Computed values

- Cr2CuSe4 (No. 227): r²SCAN energy above hull 0.0 meV/atom, cohesive energy 3.71 eV/atom, states at Fermi level 0.34 per eV per atom, unenhanced Sommerfeld coefficient 5.53 mJ/(mol K²), density 5.75 g/cm³; vs experiment: density = 5.818 g/cm³ (spinel, ceramic, X-ray density)
- GaZnCa2 (No. 123): r²SCAN energy above hull 36 meV/atom, cohesive energy 2.49 eV/atom, states at Fermi level 0.44 per eV per atom, unenhanced Sommerfeld coefficient 4.12 mJ/(mol K²), density 3.68 g/cm³
- ZnPt2Ni (No. 47): r²SCAN energy above hull 22 meV/atom, cohesive energy 4.73 eV/atom, states at Fermi level 0.41 per eV per atom, unenhanced Sommerfeld coefficient 3.88 mJ/(mol K²), density 15.6 g/cm³, formation energy with spin-orbit coupling -0.340 eV/atom
- Sr2Cu2AsP (P-6m2): r²SCAN energy above hull 7 meV/atom, cohesive energy 3.88 eV/atom, states at Fermi level 0.03 per eV per atom, unenhanced Sommerfeld coefficient 0.48 mJ/(mol K²), density 5.25 g/cm³
- MnFeB (P-1): r²SCAN energy above hull 88 meV/atom, cohesive energy 4.92 eV/atom, states at Fermi level 0.39 per eV per atom, unenhanced Sommerfeld coefficient 2.76 mJ/(mol K²), density 7.14 g/cm³
- Ba3Si4 (No. 71): r²SCAN energy above hull 19 meV/atom, cohesive energy 4.03 eV/atom, states at Fermi level 0.54 per eV per atom, unenhanced Sommerfeld coefficient 8.96 mJ/(mol K²), density 4.35 g/cm³
- ZrIr2Ge (No. 63): r²SCAN energy above hull 97 meV/atom, cohesive energy 6.70 eV/atom, states at Fermi level 0.62 per eV per atom, unenhanced Sommerfeld coefficient 5.84 mJ/(mol K²), density 14.03 g/cm³, formation energy with spin-orbit coupling -0.731 eV/atom
- La2SiTe (No. 123): r2SCAN+rVV10 energy above hull 93 meV/atom, cohesive energy 5.24 eV/atom, states at Fermi level 0.28 per eV per atom, unenhanced Sommerfeld coefficient 2.64 mJ/(mol K²), density 5.62 g/cm³, formation energy with spin-orbit coupling -1.293 eV/atom
- In4PbBi3 (I4/mcm): r2SCAN+rVV10 energy above hull 53 meV/atom, cohesive energy 2.64 eV/atom, states at Fermi level 0.41 per eV per atom, unenhanced Sommerfeld coefficient 7.84 mJ/(mol K²), density 9.23 g/cm³, formation energy with spin-orbit coupling 0.017 eV/atom
- Ru3CoLa2 (No. 166): r²SCAN energy above hull 66 meV/atom, cohesive energy 5.34 eV/atom, states at Fermi level 0.76 per eV per atom, unenhanced Sommerfeld coefficient 10.74 mJ/(mol K²), density 9.62 g/cm³
- Au3Pd4V (No. 139): r²SCAN energy above hull 5 meV/atom, cohesive energy 4.11 eV/atom, states at Fermi level 0.45 per eV per atom, unenhanced Sommerfeld coefficient 8.48 mJ/(mol K²), density 14.05 g/cm³, formation energy with spin-orbit coupling -0.198 eV/atom
- MgPd2 (C2/m): r²SCAN energy above hull 14 meV/atom, cohesive energy 3.88 eV/atom, states at Fermi level 0.31 per eV per atom, unenhanced Sommerfeld coefficient 2.19 mJ/(mol K²), density 8.54 g/cm³
- SnNbTi (No. 194): r²SCAN energy above hull 14 meV/atom, cohesive energy 5.11 eV/atom, states at Fermi level 0.85 per eV per atom, unenhanced Sommerfeld coefficient 6.03 mJ/(mol K²), density 7.81 g/cm³, formation energy with spin-orbit coupling -0.316 eV/atom
- Zn5PtNi4 (No. 123): r²SCAN energy above hull 17 meV/atom, cohesive energy 3.48 eV/atom, states at Fermi level 0.28 per eV per atom, unenhanced Sommerfeld coefficient 6.6 mJ/(mol K²), density 10.38 g/cm³, formation energy with spin-orbit coupling -0.311 eV/atom
- Rh13Cr3 (No. 38): r²SCAN energy above hull 23 meV/atom, cohesive energy 5.17 eV/atom, states at Fermi level 0.94 per eV per atom, unenhanced Sommerfeld coefficient 35.5 mJ/(mol K²), density 11.38 g/cm³
- NiLa4Ge3 (No. 25): r²SCAN energy above hull 128 meV/atom, cohesive energy 4.75 eV/atom, states at Fermi level 0.76 per eV per atom, unenhanced Sommerfeld coefficient 14.40 mJ/(mol K²), density 6.58 g/cm³
- CeAg3F8 (R-3m): r²SCAN energy above hull 21 meV/atom, cohesive energy 4.02 eV/atom, states at Fermi level 0.60 per eV per atom, unenhanced Sommerfeld coefficient 17.0 mJ/(mol K²), density 5.94 g/cm³
- PtNiMg2 (No. 139): r²SCAN energy above hull 43 meV/atom, cohesive energy 3.97 eV/atom, states at Fermi level 0.24 per eV per atom, unenhanced Sommerfeld coefficient 2.28 mJ/(mol K²), density 8.59 g/cm³, formation energy with spin-orbit coupling -0.513 eV/atom
- Sn2AgCa8 (No. 12): r²SCAN energy above hull 51 meV/atom, cohesive energy 2.80 eV/atom, states at Fermi level 0.49 per eV per atom, unenhanced Sommerfeld coefficient 12.8 mJ/(mol K²), density 3.09 g/cm³, formation energy with spin-orbit coupling -0.432 eV/atom
- Cr3Pd12In (P4/mmm): r²SCAN energy above hull 9 meV/atom, cohesive energy 4.12 eV/atom, states at Fermi level 1.16 per eV per atom, unenhanced Sommerfeld coefficient 43.5 mJ/(mol K²), density 10.68 g/cm³
- AlGa2Pd4Sc (No. 166): r²SCAN energy above hull 43 meV/atom, cohesive energy 4.52 eV/atom, states at Fermi level 0.40 per eV per atom, unenhanced Sommerfeld coefficient 7.60 mJ/(mol K²), density 8.72 g/cm³
- InNb5 (No. 65): r²SCAN energy above hull 8 meV/atom, cohesive energy 5.81 eV/atom, states at Fermi level 0.78 per eV per atom, unenhanced Sommerfeld coefficient 10.98 mJ/(mol K²), density 8.67 g/cm³
- Cu6RhNi (No. 123): r²SCAN energy above hull 43 meV/atom, cohesive energy 4.14 eV/atom, states at Fermi level 0.69 per eV per atom, unenhanced Sommerfeld coefficient 13.04 mJ/(mol K²), density 9.68 g/cm³
- Ga4Ru5Nb (No. 123): r²SCAN energy above hull 68 meV/atom, cohesive energy 5.31 eV/atom, states at Fermi level 0.57 per eV per atom, unenhanced Sommerfeld coefficient 13.3 mJ/(mol K²), density 10.4 g/cm³